Computed values

SrTbCuSe3 [#63] / DFT-r2SCAN / ΔEf: -1.80 eV per atom